r²SCAN run on monoclinic BaCaPtO3 (C2/m) finished: volume of the conventional unit cell = 370.5 Å³, number of formula units Z = 4, volume per atom = 15.44 Å³
rev-vdW-DF2 run on PbSnCl4 (C2/m) finished: unit cell volume = 355.7 Å³, number of atoms in the cell = 12
PBE run on orthorhombic Lu6Co2Al (Immm) finished: conventional cell volume (36 atoms) = 815.0 Å³, volume per atom = 22.64 Å³
PET-OMAD-S (machine-learned potential) run on fcc vanadium metal finished: cell volume V = 53.52 Å³, number of atoms in the cell = 4